First-principles data

SevenNet-l3i5 (machine-learned potential) run on VHfCN in P4/mmm finished: volume of the unit cell (Z = 1) = 43.41 Å³
DFT (r2SCAN) run on rhombohedral NaSr3IrO6 in R-3c finished: unit cell volume (hexagonal axes) = 926.6 Å³, number of atoms in the cell = 66